Ge1 Sb4 Se4 in P-3m1, #164 by r2SCAN+rVV10 => unit cell volume (Z = 1) 244.7 Å³
MgLi2 in Fd-3m by DFT (PBE) => volume of the conventional unit cell (24 atoms) 476.2 Å³
PdPtS2 in Pmmm by PET-OMat-S (machine-learned potential) => cell volume V 76.80 Å³, number of atoms in the cell 4
TiRh2Al in P4/mmm by HSEsol => unit-cell volume (4 atoms) 54.78 Å³
chromium tin oxide CrSn₇O₁₆ in Immm, #71 by r2SCANh => volume of the unit cell (48 atoms) 558.2 Å³
reidite (ZrSiO4) in I41/a by rigid-ion Morse (force field) => unit cell volume (24 atoms) 238.5 Å³, volume per atom 9.936 Å³
potassium lithium iron sulfide K₃Li₄Fe₂S₆ in C2/m, #12 by DFT (r2SCAN) => unit cell volume (30 atoms) 625.5 Å³
PBiO5 in C2/c by vdW-DF => unit cell volume (28 atoms) 415.5 Å³, volume per atom 14.84 Å³